Formula  Space group  Case  Method  Result  experimental value
As1 Ca2 In1 Sb1  P2_1/m, no. 11  -  HSE06 hybrid DFT  calculated electronic band gap E_g with SOC included 0.00 eV  -
ScIrAl  Pnma  -  r2SCAN meta-GGA  calculated electronic band gap E_g with SOC included 0.00 eV  -
BaAg4Sb2  P42/mnm  -  r2SCAN meta-GGA  calculated electronic band gap E_g with SOC included 0.00 eV  -
CsCdCmTe3  Cmcm  -  r²SCAN+rVV10  calculated electronic band gap E_g with SOC included 1.57 eV  -
Pd6SnTe2  I4mm  -  HSE06 hybrid DFT  calculated electronic band gap E_g with SOC included 0.00 eV  -
Mo(S1−xTex)2 (x = 0.0605)  R3m, no. 160  random mixed crystal  HSE06 hybrid DFT  calculated electronic band gap E_g with SOC included 1.44 eV; calculated minimum direct band gap over the sampled k-points 2.08 eV; calculated bandgap bowing coefficient b -0.58 eV; bowing parameter with spin-orbit coupling -0.49 eV  -
Co1 Ru1 Sn1 V1  F-43m, no. 216  -  r2SCAN meta-GGA  calculated electronic band gap E_g with SOC included 0.00 eV  -
In4Ga5Bi  Pmmn  -  r2SCAN meta-GGA  calculated electronic band gap E_g with SOC included 0.00 eV  -
As2 Cu1 In3 Te2  P-4m2, no. 115  -  r²SCAN+rVV10  calculated electronic band gap E_g with SOC included 0.00 eV  -
RhAs11S12Br12  P1  -  HSE06+D3  calculated electronic band gap E_g with SOC included 2.22 eV; crystallographic density D_x 4.45 g/cc; ΔE vs. competing phases 53 meV per atom  -
Bi1 Na1 O4 Rh1  Imma, no. 74  -  r2SCAN meta-GGA  calculated electronic band gap E_g with SOC included 0.00 eV  -
Cd3 Hg1 Mg8 S16 Zn4  I-4m2, no. 119  -  r²SCANh  calculated electronic band gap E_g with SOC included 3.23 eV; crystallographic density D_x 3.49 g/cc; ΔE vs. competing phases 24 meV per atom  -
Ru1 Si2  Cmce, no. 64  temperature: 300, carriers: holes, doping: 19  r2SCAN meta-GGA  calculated electronic band gap E_g with SOC included 0.80 eV  -
WPt8Zn2  C2/m  -  r2SCAN meta-GGA  calculated electronic band gap E_g with SOC included 0.00 eV  -
Bi2 Ca2 Ga1  Cmc2_1, no. 36  -  HSE06 hybrid DFT  calculated electronic band gap E_g with SOC included 0.00 eV  -
wurtzite GaN  -  -  derived from HSE06 and from r²SCAN's bands fitted to HSE06's (with spin-orbit coupling)  calculated electronic band gap E_g with SOC included 3.19 eV  band gap 3.45 eV (wurtzite, 298 K)
Ca3 O6 Sb1  C2/m, no. 12  -  r2SCAN meta-GGA  calculated electronic band gap E_g with SOC included 0.00 eV  -
As1 Ir1 Sc1  P-62m, no. 189  -  r2SCAN meta-GGA  calculated electronic band gap E_g with SOC included 0.00 eV  -
Au2 Ga2 Mg3  Cmmm, no. 65  -  r2SCAN meta-GGA  calculated electronic band gap E_g with SOC included 0.00 eV  -
Pd1 Sb1 Sn1  F-43m, no. 216  -  r2SCAN meta-GGA  calculated electronic band gap E_g with SOC included 0.00 eV  -
Ba2Au4Zn3In  P-4m2  -  r2SCAN meta-GGA  calculated electronic band gap E_g with SOC included 0.00 eV  -
InxB1−xN (x = 0.967)  P6_3mc, no. 186  random mixed crystal  HSE06 hybrid DFT  calculated electronic band gap E_g with SOC included 0.75 eV; calculated bandgap bowing coefficient b 7.33 eV  -
Cu2NpRuO8  Cmmm  -  r2SCAN meta-GGA  calculated electronic band gap E_g with SOC included 0.00 eV  -
Mn1 Te4 V2  Fd-3m, no. 227  -  r²SCAN+rVV10  calculated electronic band gap E_g with SOC included 0.00 eV  -
Mg3 Pt2 Zn2  C2/m, no. 12  -  r2SCAN meta-GGA  calculated electronic band gap E_g with SOC included 0.00 eV  -
Sb8 Se3  R-3m, no. 166  -  HSE06 hybrid DFT  calculated electronic band gap E_g with SOC included 0.00 eV  -
Sr1.5Ca0.5SiO4  P21/c  random alloy  HSE06 hybrid DFT  calculated electronic band gap E_g with SOC included 6.36 eV; calculated smallest valence-to-conduction band separation at the same k-point 6.36 eV; calculated bandgap bowing coefficient b 0.36 eV  -
La2ZnSn  P21/m  -  r2SCAN meta-GGA  calculated electronic band gap E_g with SOC included 0.00 eV  -
Ba1 Bi2 Sc1  C2/m, no. 12  -  r²SCAN+rVV10  calculated electronic band gap E_g with SOC included 0.00 eV  -
CsAuBi2  P2/m  -  HSE06 hybrid DFT  calculated electronic band gap E_g with SOC included 0.00 eV  -
Ge3 Hf5 P1  P6_3/mcm, no. 193  -  r2SCAN meta-GGA  calculated electronic band gap E_g with SOC included 0.00 eV  -
Au1 Ba6 O2  C2/c, no. 15  -  r²SCAN+rVV10  calculated electronic band gap E_g with SOC included 0.00 eV  -